DFT results

monoclinic O4 Pd1 Tc1 (P2₁/c) by PBEsol → cell volume 129.1 Å³, number of atoms in the cell 12
tetragonal Cd2 Ge1 P4 Pb1 (I4̄) by HSE06 → unit cell volume 394.3 Å³, number of atoms in the cell 16